Formula	Symmetry	Method	Remark	Result
kalsilite (KAlSiO4)	P63, #173	r²SCAN	signs depend on the cell's orientation	electronic contribution to the electro-optic coefficient r33 -0.25 pm/V; electronic contribution to the electro-optic coefficient r41 0.00 pm/V; electronic contribution to the electro-optic coefficient r13 0.15 pm/V; electronic contribution to the electro-optic coefficient r51 0.15 pm/V
CsLaP4O12	P21, #4	r²SCAN	signs depend on the cell's orientation	electronic contribution to the electro-optic coefficient r43 0.11 pm/V; electronic contribution to the electro-optic coefficient r32 0.11 pm/V; electronic contribution to the electro-optic coefficient r12 -0.06 pm/V; electronic contribution to the electro-optic coefficient r41 -0.02 pm/V; electronic contribution to the electro-optic coefficient r22 -0.26 pm/V; electronic contribution to the electro-optic coefficient r63 -0.02 pm/V
HgP2	Pna21	r²SCAN	signs depend on the cell's orientation	electronic contribution to the electro-optic coefficient r23 0.14 pm/V; electronic contribution to the electro-optic coefficient r51 -0.92 pm/V; electronic contribution to the electro-optic coefficient r13 -0.90 pm/V; electronic contribution to the electro-optic coefficient r33 1.22 pm/V; electronic contribution to the electro-optic coefficient r42 0.14 pm/V
copper indium selenide	I-42m, #121	r2SCAN and r2SCAN+rVV10	signs depend on the cell's orientation	electronic contribution to the electro-optic coefficient r41 2.37 pm/V; electronic contribution to the electro-optic coefficient r63 2.40 pm/V
NaSm3SiS7	P63	r²SCAN	signs depend on the cell's orientation	electronic contribution to the electro-optic coefficient r33 -0.31 pm/V; electronic contribution to the electro-optic coefficient r13 -0.07 pm/V; electronic contribution to the electro-optic coefficient r41 0.00 pm/V; electronic contribution to the electro-optic coefficient r51 -0.07 pm/V
MgAl6O10	Cm	r²SCAN	signs depend on the cell's orientation	electronic contribution to the electro-optic coefficient r33 -0.03 pm/V; electronic contribution to the electro-optic coefficient r13 -0.01 pm/V; electronic contribution to the electro-optic coefficient r23 0.00 pm/V; electronic contribution to the electro-optic coefficient r11 0.00 pm/V; electronic contribution to the electro-optic coefficient r31 -0.01 pm/V; electronic contribution to the electro-optic coefficient r51 -0.01 pm/V
CaSc2HfS6	R3, #146	r²SCAN	signs depend on the cell's orientation	electronic contribution to the electro-optic coefficient r11 -0.89 pm/V; electronic contribution to the electro-optic coefficient r51 -0.71 pm/V; electronic contribution to the electro-optic coefficient r13 -0.72 pm/V; electronic contribution to the electro-optic coefficient r22 -0.18 pm/V; electronic contribution to the electro-optic coefficient r41 0.00 pm/V; electronic contribution to the electro-optic coefficient r33 -0.13 pm/V
ScAl7N8	Cm, #8	r²SCAN	signs depend on the cell's orientation	electronic contribution to the electro-optic coefficient r11 0.13 pm/V; electronic contribution to the electro-optic coefficient r23 -0.62 pm/V; electronic contribution to the electro-optic coefficient r42 -0.62 pm/V; electronic contribution to the electro-optic coefficient r33 0.60 pm/V; electronic contribution to the electro-optic coefficient r21 0.38 pm/V; electronic contribution to the electro-optic coefficient r31 0.39 pm/V
thallous arsenate	P63, #173	r²SCAN	signs depend on the cell's orientation	electronic contribution to the electro-optic coefficient r33 2.08 pm/V; electronic contribution to the electro-optic coefficient r51 -0.45 pm/V; electronic contribution to the electro-optic coefficient r41 0.00 pm/V; electronic contribution to the electro-optic coefficient r13 -0.47 pm/V
Cu2AlBS4	I-4	r²SCAN	signs depend on the cell's orientation	electronic contribution to the electro-optic coefficient r51 0.51 pm/V; electronic contribution to the electro-optic coefficient r13 0.50 pm/V
Sr3Mo2N6	Imm2, #44	r²SCAN	signs depend on the cell's orientation	electronic contribution to the electro-optic coefficient r51 2.96 pm/V; electronic contribution to the electro-optic coefficient r13 2.16 pm/V; electronic contribution to the electro-optic coefficient r33 0.36 pm/V; electronic contribution to the electro-optic coefficient r23 0.46 pm/V; electronic contribution to the electro-optic coefficient r42 0.42 pm/V
Cd4SeS3	Pmn21, #31	r2SCAN and r2SCAN+rVV10	signs depend on the cell's orientation	electronic contribution to the electro-optic coefficient r33 1.98 pm/V; electronic contribution to the electro-optic coefficient r23 -1.01 pm/V; electronic contribution to the electro-optic coefficient r13 -1.01 pm/V; electronic contribution to the electro-optic coefficient r51 -0.99 pm/V; electronic contribution to the electro-optic coefficient r42 -1.00 pm/V
LiB6C	Amm2, #38	r²SCAN	signs depend on the cell's orientation	electronic contribution to the electro-optic coefficient r42 -0.16 pm/V; electronic contribution to the electro-optic coefficient r23 -0.19 pm/V; electronic contribution to the electro-optic coefficient r33 0.03 pm/V; electronic contribution to the electro-optic coefficient r13 -0.06 pm/V; electronic contribution to the electro-optic coefficient r51 -0.08 pm/V
Ag2In2SiS6	Cc, #9	r²SCAN	signs depend on the cell's orientation	electronic contribution to the electro-optic coefficient r11 -0.82 pm/V; electronic contribution to the electro-optic coefficient r42 -0.83 pm/V; electronic contribution to the electro-optic coefficient r53 0.50 pm/V; electronic contribution to the electro-optic coefficient r31 0.49 pm/V; electronic contribution to the electro-optic coefficient r23 -0.88 pm/V; electronic contribution to the electro-optic coefficient r13 -0.53 pm/V
BaAlSiH	P3m1, #156	r²SCAN	signs depend on the cell's orientation	electronic contribution to the electro-optic coefficient r33 -12.1 pm/V; electronic contribution to the electro-optic coefficient r51 -1.91 pm/V; electronic contribution to the electro-optic coefficient r22 -0.28 pm/V; electronic contribution to the electro-optic coefficient r13 -1.55 pm/V
lithium indium pyrophosphate	P21, #4	r²SCAN	signs depend on the cell's orientation	electronic contribution to the electro-optic coefficient r43 -0.02 pm/V; electronic contribution to the electro-optic coefficient r63 -0.10 pm/V; electronic contribution to the electro-optic coefficient r22 0.13 pm/V; electronic contribution to the electro-optic coefficient r61 -0.02 pm/V; electronic contribution to the electro-optic coefficient r32 -0.02 pm/V; electronic contribution to the electro-optic coefficient r12 -0.02 pm/V
BiGaTeO6	P312	r²SCAN	signs depend on the cell's orientation	electronic contribution to the electro-optic coefficient r22 0.21 pm/V; electronic contribution to the electro-optic coefficient r41 0.00 pm/V
SrCl2·6H2O	P321, #150	r2SCAN and r2SCAN+rVV10	signs depend on the cell's orientation	electronic contribution to the electro-optic coefficient r11 -0.17 pm/V; electronic contribution to the electro-optic coefficient r41 0.00 pm/V
Lu3Y5O12	P1, #1	r²SCAN	signs depend on the cell's orientation	electronic contribution to the electro-optic coefficient r32 0.03 pm/V; electronic contribution to the electro-optic coefficient r11 -0.05 pm/V; electronic contribution to the electro-optic coefficient r43 0.03 pm/V; electronic contribution to the electro-optic coefficient r13 0.00 pm/V; electronic contribution to the electro-optic coefficient r31 0.01 pm/V; electronic contribution to the electro-optic coefficient r62 0.03 pm/V